Calculated properties

orthorhombic NiNa$_2$O$_2$ [Cmc2$_1$, No. 36] (temp. 300 K) was studied in r2SCAN+U, where its median v$_g$ of heat-carrying phonons along the direction of lowest κ equals 2.3 km/s and its median heat-carrier lifetime in the least thermally conductive direction equals 3.2 ps. Cs2MgH4 [I4/mmm] (at 300 K) was studied in r2SCAN, where its median v$_g$ of heat-carrying phonons along the direction of lowest κ equals 0.83 km/s and its median heat-carrier lifetime in the least thermally conductive direction equals 31 ps. monoclinic AlGa$_2$Te$_3$ [C2/m, No. 12] (temp. 600 K) was studied in r2SCAN+rVV10, where its median heat-carrier speed in the most thermally conductive direction equals 1.4 km/s and its median lifetime of heat-carrying phonons along the direction of highest thermal conductivity equals 14 ps. Within r2SCAN+rVV10, monoclinic SnHfS$_4$ [P2/m, No. 10] (temp. 300 K) is found to have a median heat-carrier speed in the most thermally conductive direction of 2.7 km/s and a median lifetime of heat-carrying phonons along the direction of highest thermal conductivity of 12 ps. clinopyroxene zinc metasilicate [C2/c, No. 15] (temp. 600 K) was studied in r2SCAN, where its median heat-carrier speed in the most thermally conductive direction equals 2.6 km/s and its median lifetime of heat-carrying phonons along the direction of highest thermal conductivity equals 0.60 ps. trigonal CsVS$_2$O$_8$ [P$\bar{3}$, No. 147] (temp. 300 K) was studied in r2SCAN+U, where its median v$_g$ of heat-carrying phonons equals 2.3 km/s. Within r2SCAN, tetragonal lanthanum oxybromide [P4/nmm, No. 129] (temp. 300 K) is found to have a median v$_g$ of heat-carrying phonons along the direction of lowest κ of 1.1 km/s and a median heat-carrier lifetime in the least thermally conductive direction of 8.6 ps. Within r2SCAN+rVV10, ZrS2 [P63mc] (at 300 K) is found to have a median v$_g$ of heat-carrying phonons along the direction of lowest κ of 1.8 km/s and a median heat-carrier lifetime in the least thermally conductive direction of 28 ps. monoclinic PdNa$_2$O$_3$ [C2/m, No. 12] (temp. 600 K) was studied in r2SCAN, where its median v$_g$ of heat-carrying phonons along the direction of lowest κ equals 2.2 km/s and its median heat-carrier lifetime in the least thermally conductive direction equals 4.9 ps. Within r2SCAN, cubic Ag$_3$Ge$_5$P$_6$ [I$\bar{4}$3m, No. 217] (temp. 300 K) is found to have a median v$_g$ of heat-carrying phonons of 1.3 km/s. Within r2SCAN+rVV10, ZrSe3 [P21/m] (at 300 K) is found to have a median heat-carrier speed in the most thermally conductive direction of 2.0 km/s and a median lifetime of heat-carrying phonons along the direction of highest thermal conductivity of 13 ps. Within r2SCAN+rVV10, orthorhombic InBiTe [Pnma, No. 62] (temp. 600 K) is found to have a median heat-carrier speed in the most thermally conductive direction of 0.97 km/s and a median lifetime of heat-carrying phonons along the direction of highest thermal conductivity of 17 ps. rhombohedral SnP$_2$S$_6$ [R3, No. 146] (temp. 300 K) was studied in r2SCAN+rVV10, where its median heat-carrier speed in the most thermally conductive direction equals 2.3 km/s and its median lifetime of heat-carrying phonons along the direction of highest thermal conductivity equals 23 ps. CrSiSe3 [R-3] (at 600 K) was studied in r2SCAN+rVV10, where its median v$_g$ of heat-carrying phonons along the direction of lowest κ equals 1.5 km/s and its median heat-carrier lifetime in the least thermally conductive direction equals 34 ps. FeAu3O6 [C2/m] (at 300 K) was studied in r2SCAN+U, where its median v$_g$ of heat-carrying phonons along the direction of lowest κ equals 1.3 km/s and its median heat-carrier lifetime in the least thermally conductive direction equals 17 ps. monoclinic In$_2$Se$_2$S [C2/m, No. 12] (temp. 300 K) was studied in r2SCAN+rVV10, where its median v$_g$ of heat-carrying phonons along the direction of lowest κ equals 1.1 km/s and its median heat-carrier lifetime in the least thermally conductive direction equals 36 ps. Within r2SCAN, PbAs2O6 [P-31m] (at 300 K) is found to have a median v$_g$ of heat-carrying phonons along the direction of lowest κ of 2.5 km/s and a median heat-carrier lifetime in the least thermally conductive direction of 15 ps. NiMnO2(OH) [Cmc21] (at 600 K) was studied in r2SCAN+U, where its median v$_g$ of heat-carrying phonons along the direction of lowest κ equals 3.0 km/s and its median heat-carrier lifetime in the least thermally conductive direction equals 14 ps. trigonal CrTeS [P3m1, No. 156] (temp. 300 K) was studied in r2SCAN+rVV10, where its median v$_g$ of heat-carrying phonons along the direction of lowest κ equals 1.2 km/s and its median heat-carrier lifetime in the least thermally conductive direction equals 39 ps. Within r2SCAN, Sr2Cu2HfS5 [C2/m] (at 300 K) is found to have a median heat-carrier speed in the most thermally conductive direction of 1.7 km/s and a median lifetime of heat-carrying phonons along the direction of highest thermal conductivity of 4.7 ps. Lu2CAt2 [P-3m1] (at 300 K) was studied in r2SCAN+rVV10, where its median heat-carrier speed in the most thermally conductive direction equals 1.5 km/s and its median lifetime of heat-carrying phonons along the direction of highest thermal conductivity equals 10 ps. Within r2SCAN, KErO2 [R-3m] (at 600 K) is found to have a median v$_g$ of heat-carrying phonons along the direction of lowest κ of 2.2 km/s and a median heat-carrier lifetime in the least thermally conductive direction of 7.3 ps. trigonal Ga$_2$Mg$_2$Se$_3$S$_2$ [P$\bar{3}$m1, No. 164] (temp. 300 K) was studied in r2SCAN+rVV10, where its median heat-carrier speed in the most thermally conductive direction equals 2.0 km/s and its median lifetime of heat-carrying phonons along the direction of highest thermal conductivity equals 21 ps. Within r2SCAN, kieserite-type MgSeO$_4$·H$_2$O (temp. 300 K) is found to have a median v$_g$ of heat-carrying phonons of 2.7 km/s.